| Crystal | Space group | System | Theory | Remark | Formation energy with Fermi level in mid gap [eV] |
|---|---|---|---|---|---|
| tricalcium tungstate | P2_1/c | lithium substitutional on calcium, 2a site, fractional coordinates 0, 0, 0, growth limit where the defect forms most readily | r²SCAN with HSE06 band edges | further charges may be stable | 0.29 |
| Mg3HgS4 | P-43m | S on Hg's site, in the growth that favours it most | r²SCAN with HSE06 band edges | - | 2.23 |